Simulation summary

Pnna BiNbO4(110) on P63/mmc BN(0001)
functional: r²SCAN+rVV10
work of separation: 0.239 J/m²
shortest distance across: 2.54 Å
interface dipole: 0.0618 eV

Cd (0001) on N-terminated Ti3AlN (001)
functional: r²SCAN+rVV10
work of separation: 1.32 J/m²
work of adhesion (at most twice the metal's surface energy): 0.919 J/m²
contact angle: 0 degrees
spacing: 2.45 Å

As2Te3 (201) on tetragonal HfO2 (001)
functional: r²SCAN+rVV10
work of separation: 0.29 J/m²
shortest distance across: 2.84 Å
interface dipole: -0.47 eV

Cu (100) on cubic ZnS (100)
functional: r²SCAN+rVV10
remark: this method failed a lab check: work of separation
work of separation: 1.59 J/m²

GaP (110) on K2SiF6 (110)
functional: r²SCAN+rVV10
work of separation: 0.32 J/m²
shortest distance across: 2.23 Å
interface dipole: 0.87 eV

Sc (0001) on PdSi (011)
functional: r²SCAN+rVV10
remark: this method failed its lab check
work of separation: 3.88 J/m²
work of adhesion (at most twice the metal's surface energy): 3.00 J/m²
contact angle: 0 degrees

Pt(001) on CaF2(110) (fluorite structure)
functional: r²SCAN+rVV10
remark: this method failed a lab check: a work of adhesion's change between two substrates
work of separation: 0.640 J/m²
work of adhesion (at most twice the metal's surface energy): 0.639 J/m²
contact angle: 138 degrees

Ag2SiS3 (10-1) on MoSe2 (0001)
functional: r²SCAN+rVV10
work of separation: 0.23 J/m²
shortest distance across: 2.83 Å
interface dipole: 0.32 eV